First-principles data

Q: What does r2SCAN+U give for VMgLa2O6 (space group R-3, No. 148)?
A: The hole effective mass in the ab plane is 20 mₑ and the hole eff. mass (c direction) is 7.9 mₑ.

Q: What does r2SCAN+U give for CoMgAg2F6 (space group P2_1/c, No. 14)?
A: The first-order pressure coefficient of the electronic gap is -2.9 meV/GPa, the calculated ∂Eg/∂(ln V) is 0.27 eV, the calculated logarithmic volume derivative of the minimum direct bandgap is 0.23 eV, the logarithmic volume derivative of the magnetic moment is -0.01 and the hydrostatic bulk modulus is 96.1 GPa.

Q: What does HSE06 give for InBe2CuSe4 (space group I-4, No. 82)?
A: The calculated VBM–CBM gap is 2.1 eV.

Q: What does r2SCAN+rVV10 give for BaAgBi3 (space group Pmn21)?
A: The interband contribution to ε2 at 3 eV is 12 and the interband contribution to ε2 at 5 eV is 6.0.